With DFT (r2SCAN), we obtain for Cu5Au2Ge (I4/mmm) a Cu 3d PDOS at E_F (states/eV/Cu atom) of 0.11, an Au 5d PDOS at E_F (states/eV/Au atom) of 0.089, a Ge 4s PDOS at E_F (states/eV/Ge atom) of 0.083 and a Ge 4p PDOS at E_F (states/eV/Ge atom) of 0.51.
Calculations on Prussian blue analogue C₆CrCsMnN₆ with DFT (r2SCAN) yield a magnetic ordering (Curie) temperature of 111 K, a mean-field critical temperature of 152 K, a Curie–Weiss temperature of -135 K, a magnon bandwidth of 27 meV, a spin wave stiffness D of 377 meV Å² and a micromagnetic exchange stiffness of 0.96 pJ/m. As measured, C6CrCsMnN6 (F-43m) has a Curie temperature of 90 K.